Calculated properties

- tetragonal thallium indium diselenide, temperature: 600, doping: 19: a relaxation time of 10 fs in r²SCAN with spin-orbit coupling (S²σ)_max for electron doping (CRTA, τ = 10 fs, T = 600 K) 12.1 μW/(cm K²), p-type power factor maximised over carrier concentration at 600 K for a 10 fs scattering time 9.2 μW/(cm K²)
- Cu2O (Pn-3m), at 8 GPa: DFT (PBEsol) lowest optical phonon frequency at Γ (imaginary shown as negative) 55.30 cm-1
- HfZr2Se6 (P-31m), two-dimensional (2D) nanosheet, 1 layer: DFT-LDA cleaving energy 0.27 J/m²
- ordered Cd0.75Hg0.25S (P-43m): DFT-LDA mixing energy relative to HgS and CdS in the F-43m structure 2.336 meV/atom